We ran PBE0 on rhombohedral Ba2BeWO6 (R3m) and found that its volume of the unit cell (hexagonal axes, Z = 3) is 421.5 Å³.

We ran LDA on CsSnF2Br (Cm) and found that its volume of the conventional unit cell is 265.3 Å³ and its number of atoms in the cell is 10.

We ran HSE06 on trigonal CdZn2Te3 (P3m1) and found that its volume of the unit cell (12 atoms) is 372.9 Å³.

We ran MACE-MPA-0 (machine-learned potential) on HfTa2Mn3 (P4/mmm) and found that its volume of the conventional unit cell is 88.40 Å³, its number of atoms in the cell is 6 and its volume per atom is 14.73 Å³.

When monoclinic Lu2TaNbSe8 (C2) is calculated with PBEsol, the volume of the conventional unit cell (24 atoms) is 557.8 Å³.

When cubic In6Al2O (Fm-3m) is calculated with MACE-MPA-0 (machine-learned potential), the conventional cell volume is 845.7 Å³ and the number of atoms in the cell is 36.

When tetragonal Ta3Pt2 (I4/mmm) is calculated with r2SCAN, the volume of the unit cell (Z = 2) is 170.0 Å³.

When tetragonal PdCoSi4 (P4/mmm) is calculated with PBE, the conventional cell volume is 86.39 Å³ and the number of formula units Z is 1.

We ran r2SCAN on tetragonal V5S4 (I4/m) and found that its unit cell volume is 252.9 Å³, its number of formula units Z is 2 and its volume per atom is 14.05 Å³.

When Ca2ScInO5 (Cmc21) is calculated with r2SCAN, the volume of the unit cell is 484.9 Å³, the number of atoms in the cell is 36 and the volume per atom is 13.47 Å³.

When trigonal CsRb2F6 (P-3m1) is calculated with PBE0, the unit cell volume is 231.9 Å³, the number of formula units Z is 1 and the volume per atom is 25.77 Å³.

When orthorhombic RbLiLu2O4 (Cmcm) is calculated with r2SCAN, the unit cell volume is 440.3 Å³ and the number of formula units Z is 4.

When LaPd2In (P63/mmc) is calculated with PBEsol, the conventional cell volume is 170.7 Å³, the number of atoms in the cell is 8 and the volume per atom is 21.34 Å³.

When ZrCoNiZn (F-43m) is calculated with r2SCAN, the volume of the conventional unit cell is 217.9 Å³ and the number of formula units Z is 4.

We ran r2SCAN on monoclinic AuCrS4 (P2/m) and found that its volume of the unit cell (Z = 1) is 117.1 Å³.

We ran PET-MAD-S 1.6 (machine-learned potential) on trigonal RbKZrF6 (P312) and found that its unit cell volume is 186.8 Å³, its number of formula units Z is 1 and its volume per atom is 20.75 Å³.

When trigonal NbWCN (P3m1) is calculated with MACE-MPA-0 (machine-learned potential), the volume of the unit cell (4 atoms) is 42.44 Å³.

When rhombohedral Sr4RhAg3 (R-3m) is calculated with mBEEF, the unit cell volume (hexagonal axes, Z = 3) is 690.4 Å³ and the volume per atom is 28.77 Å³.

When cubic NiPt (Pm-3m) is calculated with PBE, the unit-cell volume (Z = 1) is 26.65 Å³.

When tetragonal NiIn6 (P4/mmm) is calculated with PBEsol, the unit-cell volume (Z = 1) is 159.3 Å³ and the volume per atom is 22.76 Å³.

We ran LDA on rhombohedral MgZnO2 (R-3m) and found that its cell volume (hexagonal axes) is 112.4 Å³, its number of formula units Z is 3 and its volume per atom is 9.370 Å³.

When monoclinic Cu4GeO4 (C2/m) is calculated with r2SCAN, the volume of the conventional unit cell is 1606 Å³ and the number of atoms in the cell is 144.

When Mg3In2Sn3 (C2) is calculated with r2SCAN, the conventional cell volume is 400.0 Å³ and the number of atoms in the cell is 16.

We ran r2SCAN on tetragonal Na2Mg5Cu4 (I4/mmm) and found that its cell volume is 418.4 Å³ and its number of atoms in the cell is 22.